Zn2Ir (Cmcm) | r2SCAN | cell volume (Z = 4): 164.0 Å³
AlV2 (I4/mmm) | HSE06 | conventional cell volume (Z = 2): 83.33 Å³ | volume per atom: 13.89 Å³